First-principles data

Task: estimate the r2SCAN result for La10In3As3 (P-62m).
Answer: inverse volume compressibility 49.5 GPa

Q: What does r2SCAN give for rhombohedral Ag2Ta4O11 (R-3c)?
A: The inverse volume compressibility is 187 GPa.

Task: estimate the r2SCAN result for orthorhombic Ag2BiO3 (Pnn2).
Answer: inverse volume compressibility 105 GPa

Task: estimate the r2SCAN result for triclinic YZr9O20 (P1).
Answer: inverse volume compressibility 153 GPa